Within r²SCAN, a Ta3La gate electrode on amorphous SiO2 (remark: a learned potential made the glass) is found to have an eWF of 3.22 eV, a workfunction of the detached gate metal of 2.56 eV and an unrelaxed interfacial separation energy per unit area of 2.07 J m-2. Within r²SCAN, an In3Mn gate electrode on amorphous SiO2 (remark: a learned potential made the glass) is found to have an eWF of 4.024 eV, a workfunction of the detached gate metal of 4.123 eV and an unrelaxed interfacial separation energy per unit area of 0.039 J m-2. Within r²SCAN, a Ta3Mo gate electrode on amorphous SiO2 (remark: a learned potential made the glass) is found to have an eWF of 3.98 eV, a workfunction of the detached gate metal of 3.85 eV and an unrelaxed interfacial separation energy per unit area of 2.28 J m-2. Within r²SCAN, a crystalline Hf3VC4 gate electrode on amorphous ZrO2 (remark: a learned potential made the glass; this method failed its lab check) is found to have an eWF of 4.149 eV. Within r²SCAN, RhV on amorphous ZrO2 (remark: a learned potential made the glass; this method failed a lab check: effective work function on HfO₂) is found to have an eWF of 4.159 eV. a crystalline Nb3MoN4 gate electrode on amorphous HfSiO4, with 7 interfacial O atoms per nm² was studied in r²SCAN (remark: a learned potential made the glass; this method failed its lab check), where its eWF equals 6.084 eV. Within r²SCAN, crystalline MoAlN2 on amorphous ZrO2 (remark: a learned potential made the glass; this method failed its lab check) is found to have an eWF of 3.579 eV. Within r²SCAN, a crystalline MoNbC2 gate electrode on amorphous HfO2 (remark: a learned potential made the glass; this method failed its lab check) is found to have an eWF of 4.255 eV. Within r²SCAN, crystalline Ti3Pt on amorphous HfSiO4 (remark: a learned potential made the glass; this method failed its lab check) is found to have an eWF of 3.868 eV. Within r²SCAN, a Zr3In gate electrode on amorphous ZrO2 (remark: a learned potential made the glass; this method failed a lab check: effective work function on HfO₂) is found to have an eWF of 3.709 eV. Within r²SCAN, a ZrSi3 gate electrode on amorphous Al2O3 (remark: a learned potential made the glass; this method failed a lab check: effective work function on HfO₂) is found to have an eWF of 4.021 eV. an Au3Ga gate electrode on amorphous ZrO2 was studied in r²SCAN (remark: a learned potential made the glass; this method failed a lab check: effective work function on HfO₂), where its eWF equals 4.364 eV.